Calculated properties

We ran r2SCAN, intrinsic part, bands filled at 300 K on Hf$_{3}$Ta$_{2}$C$_{5}$ (Immm, #71) and found that its spin Hall conductivity in r2SCAN is -185 ħ/e S/cm and its spin Hall conductivity in r2SCAN with the spin along its own flow is 50 ħ/e S/cm.